First-principles data

We ran DFT-PBEsol on ordered AlP0.4As0.2Sb0.4 [R3m, rhombohedral] ((0001) in-plane biaxial strain of -3%, no out-of-plane cell relaxation) and found that its frequency of the lowest Γ-point optical mode (negative values denote imaginary frequencies) is 33.20 cm⁻¹.

When Ba3ZnTiWO9 [P6_3mc, hexagonal] is calculated with DFT (r2SCAN), the maximum phonon frequency is 827 cm⁻¹, the highest zone-centre LO frequency is 827 cm⁻¹, the phonon band centre is 306 cm⁻¹, the θD (from mean phonon frequency) is 586 K, the widest gap in the phonon density of states is 12 cm⁻¹ and the zero-point energy is 56.8 meV/atom.

We ran HSE12s on TiCoSi [P4/nmm, tetragonal] and found that its cell volume per atom is 12.9 Å³/atom.

When V5CrRu2 [I4/mmm, tetragonal] is calculated with DFT (r2SCAN), the CIELAB lightness L* is 81, the a* coordinate in CIELAB color space is 0.00, the colour coordinate b* is -1 and the C* value in CIELAB color space is 1.

When Na3AgPu2S6 [C2/m] is calculated with DFT (r2SCAN), the hull distance is 10 meV/atom, the atomization energy per atom is 4.03 eV/atom, the mass per unit volume is 5.28 g/cm^3 and the SOC-corrected formation energy is -1.520 eV/atom.

When the point defect V(Te) in In2Te2Se [Cc, monoclinic] (site at 0.15 0.28 0.9, multiplicity 4, Wyckoff letter a) is calculated with r2SCAN+rVV10 with HSE06 band edges (remark: further charges may be stable), the (2+/0) thermodynamic transition level above the valence band edge is 0.34 eV, the (2+/0) thermodynamic transition level below the conduction band edge is 1.35 eV, the (0/1-) thermodynamic transition level above the valence band edge is 1.14 eV, the (0/1-) thermodynamic transition level below the conduction band edge is 0.54 eV, the (1-/2-) thermodynamic transition level above the valence band edge is 1.16 eV and the (1-/2-) thermodynamic transition level below the conduction band edge is 0.52 eV.

When KPdCmO3 [C2/m, monoclinic] is calculated with r2SCAN shifted to the HSE06 gap, the refractive index at 589 nm at 4° to the c axis is 2.09, the refractive index at 589 nm nearly parallel to a* is 2.44 and the real part of the refractive index for E ∥ b at 589 nm is 2.49.

When the point defect Pb(Al) in Cu2ZnAlSe4 [I-42m, tetragonal] (1/4 substitution) is calculated with DFT (r2SCAN), the energy of substitution is 1.80 eV.

We ran DFT (r2SCAN) on ScRh6Ir [P4/mmm] and found that its interband ε2 at 3 eV is 16 and its interband ε2 at 5 eV is 7.6.

When the (001) surface of Ca3Fe4V6O24 [P-1] (ending in FeO2 over V, from the bulk band edges) is calculated with hybrid DFT (HSE06), the CBM depth below vacuum is 4.60 eV.

When IrPt2Fe [Pmmm, orthorhombic] is calculated with MN15-L (remark: not the ground state), the theoretical band-gap energy is 0.00 eV.

We ran r2SCAN+rVV10 with HSE06 band edges on HfS2/HfSe2 bilayer (remark: this method failed a lab check: barrier for holes) and found that its VBM of the bottom layer relative to the top layer is 0.994 eV.

We ran r2SCAN+U on NbMoO4 [P2_12_12, orthorhombic] and found that its largest atom-resolved magnetic moment is 1.66 Bohr magnetons, its net magnetization is 0.00 T and its energy advantage of parallel spin alignment over the best alternative arrangement is -17 meV per magnetic atom.

When wurtz-stannite Cu2ZnSiS4 (evaluated at temperature T = 600 K) is calculated with DFT (r2SCAN), the 3rd-order/2nd-order force ratio in percent for thermal displacements with classical statistics is 28, the percent 4-phonon contribution to τ⁻¹ of heat-carrying phonons is 22 and the percent of lattice heat conduction due to interband phonon tunneling is 7.

When BiGaO3(001) [Pmc2_1, orthorhombic] is calculated with DFT (r2SCAN) (remark: may be polar), the surface energy per unit area is 0.98 J m⁻².

When A15 Zr3Sn is calculated with DFT (r2SCAN), the optical absorption per unit volume of a small spherical particle in water between 400 and 700 nm is 17 μm²/μm³ and the optical absorption per unit volume of a small spherical particle in water between 700 and 1350 nm is 5.2 μm²/μm³.

Measurements on PbSeO4 (P21/c) find a refractive index of 1.96 (at 589 nm, least principal value). We ran r2SCAN shifted to the HSE06 gap on monoclinic PbSeO4 and found that its n∞ is 1.95, its optical permittivity ε_opt is 3.81, its RI at 589 nm is 1.99, its long-wavelength birefringence is 0.037, its birefringence at a wavelength of 589 nm is 0.037 and its νd is 32.

When ordered In0.25Al0.75P0.75As0.25 [P3m1, trigonal] (with the lattice vectors of InGa3P3As) is calculated with DFT-PBEsol, the frequency of the lowest Γ-point optical mode (negative values denote imaginary frequencies) is 52.94 cm⁻¹.

When Sr2BeP2 [Cmc2_1, orthorhombic] is calculated with DFT (r2SCAN), the elastic modulus c44 is 31.4 GPa, the elastic modulus c55 is 32.8 GPa and the elastic modulus c66 is 40.7 GPa.

We ran DFT (r2SCAN) on Sr2LaPtO6 [P21/c] (at 600 K) and found that its 50% thermal conductivity accumulation frequency at 100 nm grain size is 56 cm⁻¹ and its 90% thermal conductivity accumulation frequency at 100 nm grain size is 157 cm⁻¹.

We ran hybrid DFT (HSE06) on RbCuFeTe2 [I-4m2] (remark: not the ground state) and found that its net magnetic moment μ is 0.80 μB per atom.

When FeGa2Si [P6_3/mmc, hexagonal] (with the lattice vectors of FeAl2Si) is calculated with WC, the N(E) within ~0.2 eV of EF is 0.384 states/eV per atom.

When Ce2TaReN6 [P2_1/c, monoclinic] is calculated with DFT (r2SCAN), the ΔEf is -1.23 eV/atom.

Experiment gives Al2O3 (α (sapphire), R-3c) a band gap of 8.8 eV. We ran hybrid DFT (HSE06) on Al2O3 [P2_1/c, monoclinic] and found that its theoretical direct band gap is 6.234 eV.

We ran HSE06+D3 on cubic SrCl2 (-2.4% strain applied along the [110] axis) (remark: without LO-TO splitting) and found that its highest optical phonon frequency at Γ is 186 cm⁻¹.

When ordered CdS0.8Se0.2 [R3m, rhombohedral] is calculated with MGGAC, the theoretical band-gap energy is 1.78 eV.

We ran r2SCAN + SOC on electrons in the conduction band of As5Te7I [Cm, monoclinic] (remark: The undoped crystal's own electrons and holes change the coefficient by 10 μV/K or more up to 10¹⁹ per cm³ at 600 K and up to 10²⁰ at 900 K, and the second set's often at heavier doping and lower temperature too. Those values hang on the gap, and on giving electrons and holes the same relaxation time. r2SCAN usually makes a gap too narrow. HSE06 gives these bands a gap of 0.57 eV) and found that its maximum power factor per unit relaxation time (PF/τ) at 300 K is 11 ×10¹⁰ W/(m K² s), its maximum power factor per unit relaxation time (PF/τ) at 600 K is 24 ×10¹⁰ W/(m K² s) and its maximum power factor per unit relaxation time (PF/τ) at 900 K is 35 ×10¹⁰ W/(m K² s).

We ran DFT (r2SCAN) on the (10-17) surface of LiHf3AlC4 [R3m] and found that its surface energy per unit area is 1.63 J m⁻².

When the point defect Sb(Sn) in SnB4O7 [Pmn2_1, orthorhombic] (growth conditions most conducive to defect formation) is calculated with r2SCAN with HSE06 band edges (remark: further charges may be stable), the defect formation energy ΔHD,q (q = +1, EF = EV) is -0.94 eV, the defect formation energy ΔHD,q (q = 0, EF = EV) is 2.31 eV and the defect formation energy ΔHD,q (q = -1, EF = EV) is 6.42 eV.

When Cs2TeAt6 [Fm-3m, cubic] is calculated with r2SCAN+rVV10 shifted to the HSE06 gap, the 589 nm absorption coefficient due to k-conserving transitions is 30 per μm and the limiting efficiency of a 0.5-micrometre-thick solar cell based on the direct absorption spectrum is 22.5 %.

When AuSbSe [Pca2_1, orthorhombic] is calculated with r2SCAN+rVV10, the valence-band density-of-states effective mass is 1.9 m0, the effective valence band density of states (300 K) is 6.4e+19 per cm³ and the energy separation between the two highest valence bands is 0.31 eV.

When CaLa2Al [P4/mmm] is calculated with DFT (r2SCAN), the bare conduction-electron plasma energy Ep is 2.09 eV, the minimum Drude plasma frequency over polarization directions is 1.78 eV, the lowest plasmon energy is 10.49 eV, the quasi-static Q_LSPR (−ε1/ε2) at 633 nm is 0.50, the solar energy absorption of an opaque layer is 41 % and the luminous transmittance of a 10 nm thick film is 33 %.